Simulation summary

Crystal & Symmetry & Case & Functional & Remark & Result \\
\hline
Hg3As2I2 & C2/m & at 1 GPa & rVV10 & - & wavenumber of the lowest-lying optical phonon at the Brillouin zone centre (negative if imaginary) 24.68 cm-1 \\
rhodium gallium germanide Rh$_{4}$Ga$_{3}$Ge & P4/mmm & - & r2SCAN & - & reflectivity (450 nm) 50 %; reflectivity (550 nm) 50 %; reflectivity (633 nm) 50 %; reflectivity (650 nm) 50 % \\
F2 Np1 O2 & R$\bar{3}$m & - & r2SCAN+rVV10 & - & largest local spin moment inside an integration sphere 0.75 Bohr magnetons \\
WIr2Si2 & P-3m1 & - & PBEsol & - & enthalpy of formation -0.2 eV per atom \\
wurtzite GaN & P6$_{3}$mc & complex formed by a C dopant on a Ga site and an O dopant on a N site & HSE06 & - & binding energy of the complex (Fermi energy at the valence band edge, positive means attraction) 0.49 eV; binding energy of the complex (Fermi energy at mid-gap, positive means attraction) 0.65 eV; binding energy of the complex (Fermi energy at the conduction band edge, positive means attraction) 1.32 eV; binding energy of the complex (neutral pair from neutral constituents, positive means attraction) 1.32 eV \\
BaAuSn$_{3}$ intermetallic & I4mm & - & PBEsol + spin-orbit coupling & - & phonon energy at 50% accumulation of the 77 K electrical resistivity 7.6 meV \\
Ni$_{4}$ZnSn intermetallic & C2/m & - & r2SCAN & - & mean Ni Bader volume 11.9 Å^3; mean Zn Bader volume 11.2 Å^3; mean Sn Bader volume 15.4 Å^3 \\
silver copper sulfide AgCuS & Cmcm & - & HSE06 & - & high-frequency dielectric constant 7.61; RI 2.76; refractive index anisotropy (Δn) 0.156; reflectivity below the band gap 0.219; α$_{e}$ 9.03 Å³ per formula unit \\
Au2 O7 Se2 & Pba2 & - & DD-r2SCANH with spin-orbit coupling & - & calculated electronic band gap 3.5 eV \\
MgTaN2 & P4/mmm & - & r2SCAN & - & DOS at E$_{F}$ with SOC 0.17 per eV per atom; binding energy per atom relative to free atoms (SOC included) 5.96 eV per atom \\
Hf2Pt3 & I4/mmm & (101) surface, ending in half a plane of Pt over Pt and Hf & r2SCAN & - & surface energy per unit area 2.2 J m-2 \\
alpha-quartz SiO2 & P3221 & interstitial Ag, in the growth that favours it most & r2SCAN with HSE06 band edges & further charges may be stable & defect formation enthalpy with the Fermi energy at midgap 2.75 eV \\
francium potassium indium fluoride Fr$_{2}$KInF$_{6}$ & Fm$\bar{3}$m & - & r2SCAN & - & mean Fr Bader volume 38.5 Å^3; mean K Bader volume 18.2 Å^3; mean In Bader volume 11.0 Å^3; mean F Bader volume 16.3 Å^3 \\
C$_{5}$H$_{5}$Cl$_{3}$Ti & P2$_{1}$/m & at 1.5 GPa & r2SCAN+D3(BJ) & - & longest Ti bond length in the first coordination shell 2.341 Å; volume change -9.348 % \\
ZrCuGa intermetallic & P$\bar{6}$m2 & neutral Cu self-interstitial, 36-atom cell & r2SCAN & - & DOS near E$_{F}$ (about ±0.4 eV) 0.396 states/eV per atom \\
Mn$_{3}$Co$_{5}$ intermetallic & Cmmm & - & r2SCAN & - & ε″ (interband, 3 eV) 19; ε″ (interband, 5 eV) 6.9 \\
lithium technetium hydride Li$_{4}$TcH$_{6}$ & C2/c & - & r2SCAN & - & distance to the convex hull 47 meV/atom; cohesion energy 2.75 eV per atom; crystallographic density D$_{x}$ 2.25 g/cm³ \\
yttrium titanium phosphide YTiP$_{2}$ & R$\bar{3}$m & - & r2SCAN & - & volume 19 Å3/atom \\
yttrium scandium selenide YSc$_{4}$Se$_{5}$ & Immm & - & r2SCAN & - & average net Bader charge per Y atom 1.69 e; average net Bader charge per Sc atom 1.57 e; average net Bader charge per Se atom -1.60 e \\
potassium lutetium oxide KLuO$_{2}$ & R$\bar{3}$m & - & HSE06+BSE & doubtful & binding energy of the lowest zero-momentum exciton 0.595 eV; lowest bright exciton energy 5.133 eV; n at 589 nm including e–h interaction 1.916 \\
Bi1 Ga2 In2 P3 & Cmm2 & - & LDA & - & isotropic shear modulus μ (Hill approximation) 32.64 GPa; Young's modulus (Voigt–Reuss–Hill average) 84.23 GPa; isotropic Poisson ratio (VRH) 0.290; longitudinal wave speed c$_{L}$ in a polycrystal 4.426 km/s; polycrystalline shear wave velocity 2.405 km/s; elastic-constant Debye temperature T$_{D}$ 274.4 K \\
Ir$_{2}$HgGa intermetallic & Fm$\bar{3}$m & - & LDA & - & calculated electronic band gap 0.0 eV \\
Tl3Bi2MnSe6 & C2/m & - & r2SCAN+rVV10 & - & mean Tl Bader volume 29.0 Å^3; mean Bi Bader volume 23.7 Å^3; mean Mn Bader volume 12.4 Å^3; mean Se Bader volume 30.1 Å^3 \\
O7 Sb1 Sc2 Y1 & Cmcm & - & r2SCAN & - & modulus of rigidity (G) 106 GPa; elastic modulus (E) 268 GPa \\